DFT results

Q: What does r²SCAN give for the samarium manganese germanide SmMn2Ge2 (No. 139)?
A: The N(EF) is 0.47 per eV per atom.

Task: estimate the r²SCAN result for Mn2CoIn intermetallic (No. 44).
Answer: ħω_p 2.57 eV, RMS Fermi velocity 3.38 ×10⁵ m/s, ρ0λ product 27.6 ×10⁻¹⁶ Ω m², lowest Drude plasma frequency 1.38 eV, plasma frequency along the direction where it is highest 3.52 eV and product of resistivity and electron mean free path along the most favourable axis 15.9 ×10⁻¹⁶ Ω m²

Task: estimate the r²SCAN result for orthorhombic WP2 (021) (a half-occupied layer of P termination above P and W and, on the other side, a half-occupied layer of P termination above P and P).
Answer: surface energy averaged over both terminations 1.64 J m-2 and half the trace of the mean surface stress tensor (tensile positive) 3.5 N/m

Task: estimate the HSE06+BSE result for the tin zirconium fluoride Sn2ZrF8 (No. 12) ((001)-plane biaxial strain: -1.2%).
Answer: ground-state direct-exciton binding energy 0.937 eV, energy of the lowest optically active exciton 4.195 eV and BSE refractive index at 589 nm 1.898

Task: estimate the r2SCAN shifted to the HSE06 gap+SOC result for Cs3Bi2Br6Cl3 (No. 164).
Answer: calculated absorption onset relative to the band gap 0.16 eV, absorption threshold for vertical transitions at α = 10 μm⁻¹ 2.83 eV, direct absorption coefficient at 589 nm 0.00 per μm and photovoltaic efficiency limit of a 0.5 μm film from direct optical transitions 9.9 %

Q: What does r2SCAN+rVV10 give for the barium tin nitride Ba3SnN (No. 221)?
A: The n(Ba 5p) per atom summed over filled states is 6.0, the Ba 5p-band center vs. EF (occupied states) is -13.11 eV, the n(Sn 5s) per atom summed over filled states is 1.7, the Sn 5s-band center vs. EF (occupied states) is -6.01 eV, the n(Sn 5p) per atom summed over filled states is 3.9 and the Sn 5p-band center vs. EF (occupied states) is -0.52 eV.

Task: estimate the r²SCAN result for YHfAu4 intermetallic (No. 123).
Answer: (ρλ)_max (worst transport axis) 64.9 ×10⁻¹⁶ Ω m²

Task: estimate the r2SCAN+U result for the yttrium manganese gallium oxide YMnGaO5 (No. 55).
Answer: modulus of elasticity in shear 94.7 GPa, modulus of elasticity in tension 243 GPa, lateral contraction ratio ν 0.29, theoretical density 5.59 g/cm3, bulk modulus B 185 GPa and AU 0.28

Q: What does HSE06 give for Se substituting for Te in ScSbTe (I4/mmm) (1 in 10)?
A: The energy of substitution is -0.4 eV.

Task: estimate the r²SCAN result for ordered PdIn0.25Ga0.75 (No. 146).
Answer: ħω_p 4.68 eV, RMS Fermi velocity 6.89 ×10⁵ m/s, ρ0λ product 16.1 ×10⁻¹⁶ Ω m², lowest Drude plasma frequency 4.57 eV, plasma frequency along the direction where it is highest 4.73 eV and product of resistivity and electron mean free path along the most favourable axis 15.6 ×10⁻¹⁶ Ω m²

Q: What does r²SCAN give for the Mössbauer hyperfine parameters of 99Ru in K2RuCl2F4 (No. 12)?
A: The isomeric shift of ruthenium referred to Ru metal is -0.30 mm/s, the Ru Mössbauer quadrupole coupling constant e²qQ is 1.64 mm/s, the electric field gradient (EFG) Vzz at ruthenium nuclei is 21.2 ×10²¹ V/m² and the η of the EFG at Ru is 0.34.

Q: What does r2SCAN+D3(BJ) give for NbPt4Se8Te2 (P3m1) (+2.4% biaxial strain in the (0001) plane, other dimensions held)?
A: The nearest-neighbor distance averaged over all atoms is 2.583 Å, the minimum first-shell coordination distance d_min of Nb is 2.653 Å and the distance from niobium to the furthest atom in its first coordination sphere is 2.845 Å.